Calculated properties

Crystal, Symmetry, Functional, Unit cell volume [Å³], Number of formula units Z
La1 Te1, I4/mmm, PBE, 137.5, 2